First-principles data

Calculations on monoclinic Br3 Cs2 F6 Rb1 (C2/m) with HSE yield a unit-cell volume of 739.3 Å³, a number of formula units Z of 2 and a volume per atom of 30.80 Å³.
With GGA-PBE, we obtain for ZnFeCr4S8 (F-43m) (remark: not the ground state) a unit-cell volume of 1014 Å³ and a number of formula units Z of 4.
With GGA-PBEsol, we obtain for cubic Al2 Co1 Ir1 (Fm3̄m) a unit-cell volume (Z = 4) of 199.2 Å³.
Calculations on trigonal Al2 S1 Se1 (P3m1) with MACE-MPA-0+D3(BJ) (machine-learned potential) yield a unit-cell volume of 187.5 Å³, a number of formula units Z of 2 and a volume per atom of 23.44 Å³.